First-principles data

At the PBEsol level, CdCu2SiS4 (I-42m) shows a volume of the unit cell (16 atoms) of 300.2 Å³. According to r2SCAN, GeV4Se8 (I-4m2) has a unit cell volume (Z = 2) of 560.3 Å³. At the PBE level, Cu7AgO4 (R-3m) shows a unit cell volume (hexagonal axes) of 506.1 Å³ and a number of atoms in the cell of 36. At the r2SCAN level, ZnMgLi4O4 (I-42m) shows a cell volume of 188.8 Å³ and a number of formula units Z of 2. At the r²SCAN+rVV10 level, Ni3Ti4 (P6/mmm) shows a unit-cell volume (7 atoms) of 94.12 Å³. At the rev-vdW-DF2 level, W2SSe2Te (Cm) shows a volume of the unit cell of 255.5 Å³, a number of formula units Z of 2 and a volume per atom of 21.29 Å³. At the r2SCAN level, Al8Co2Fe (Immm) shows a volume of the conventional unit cell (22 atoms) of 299.0 Å³. According to r2SCAN, ScClF6 (Cmcm) has a conventional cell volume (Z = 4) of 508.5 Å³ and a volume per atom of 15.89 Å³. At the r²SCAN+U+rVV10 level, MnHAsO4·H2O (P21) shows a unit-cell volume of 842.4 Å³ and a number of atoms in the cell of 80. At the r2SCAN level, Al2Zn3Y3 (Cmcm) shows a unit-cell volume of 678.7 Å³ and a number of atoms in the cell of 32. According to PBE+D3, AlBAs2 (P3m1) has a unit cell volume (Z = 2) of 147.2 Å³. At the PBEsol level, HfTiZr2Pt2Si6 (Cm) shows a volume of the conventional unit cell of 384.9 Å³ and a number of atoms in the cell of 24. According to MS2, gold monoselenide (C2/m) has a unit cell volume of 191.8 Å³ and a number of atoms in the cell of 8. At the GFN1-xTB (tight binding) level, Ge3Si5 (Cm) shows a unit-cell volume of 380.2 Å³ and a number of formula units Z of 2. According to LDA, AlScLi2O4 (I-42m) has a unit cell volume (16 atoms) of 169.8 Å³. According to r²SCAN+rVV10, LaTl2Bi2 (Cmcm) has a volume of the unit cell (20 atoms) of 637.4 Å³ and a volume per atom of 31.87 Å³.